Simulation summary

Compound & Space group & Method & Remark & Result \\
\hline
Y$_2$ZrN$_3$ & P$\bar{3}$m1 & r²SCAN & - & magnetic moment 0.00 μB/formula unit \\
HfMnPt$_2$ & P4/mmm & SCAN+rVV10 & other calculations of this phase find no net moment & total spin moment per formula unit 2.96 μB \\
Th$_2$Ni$_2$In & Cmmm & r²SCAN & - & magnetic moment 0.00 μB/formula unit \\
Bi$_{12}$PtIr$_{15}$Sb$_5$S$_{15}$ & R3 & r2SCAN+rVV10 & - & total magnetic moment 0.00 μB/formula unit \\